{"compound": "Sn2Mg3Ba", "space_group": "C2/m, no. 12", "method": "r2SCAN", "bulk modulus [GPa]": 38}